{"formula": "Ca₃FeNb₂O₉", "sg": "P3̄m1, no. 164", "xc": "PBEsol", "lowest ω_opt(Γ) (< 0 if imaginary) [cm-1]": -182.3}
{"formula": "CuV₉", "sg": "Cmmm, no. 65", "xc": "PET-OMat-S (machine-learned potential)", "lowest ω_opt(Γ) (< 0 if imaginary) [cm-1]": 35.58}